Computed values

| compound | space group | method | unit cell volume (hexagonal axes) [Å³] | number of atoms in the cell | volume per atom [Å³] |
|---|---|---|---|---|---|
| GaAl4AsSb4 | R3m | HISS | 830.3 | 30 | 27.68 |